Computed values

DFT (r2SCAN) run on O7P2Yb2 (C2/m, No. 12) finished: total magnetic moment per formula unit = 0.00 Bohr magnetons
DFT (r2SCAN) run on Cu2ScAlO4 (C2/c) finished: total magnetic moment per formula unit = 0.00 Bohr magnetons
DFT (PBEsol) run on MnSe (manganese selenide) (Fm-3m, No. 225) (remark: not the ground state) finished: total magnetic moment per formula unit = 4.31 Bohr magnetons
r2SCAN+U run on CaLaCoFeO6 (Pc) finished: total magnetic moment per formula unit = 6.0 Bohr magnetons
rVV10 run on Rh3Th7 (P6_3mc, No. 186) finished: total magnetic moment per formula unit = 0.00 Bohr magnetons
DFT (r2SCAN) run on LaNaO4Zr (Pnma, No. 62) finished: total magnetic moment per formula unit = 0.00 Bohr magnetons
DFT (r2SCAN) run on HgPd5Se (P4/mmm, No. 123) finished: total magnetic moment per formula unit = 0.00 Bohr magnetons
r2SCAN+rVV10 run on NaYMo2O8 (sodium yttrium molybdate) (I-4, No. 82) finished: total magnetic moment per formula unit = 0.00 Bohr magnetons